Formula, Space group, Theory, Remark, Bulk over shear modulus, Longitudinal sound speed [km/s], Transverse sound speed [km/s], Mean sound speed [km/s], Debye temperature [K], Minimum lattice thermal conductivity [W/(m K)]
triclinic AlPdAg2F6, No. 2, r²SCAN, -, 3.44, 4.10, 1.88, 2.11, 269, 0.80
rhombohedral Co8FeHf3, No. 160, r²SCAN, "metallic, and in good metals electrons carry most of the heat", 2.37, 5.08, 2.64, 2.95, 373, 1.0